Q: What does a study of an altermagnet's splitting in HSE06 (with r²SCAN+U's k-mesh correction) give for beta-manganese(IV) oxide (No. 136) (remark: from a coarse k-mesh)?
A: The mean altermagnetic spin-splitting energy calculated with the HSE06 hybrid functional is 0.099 eV.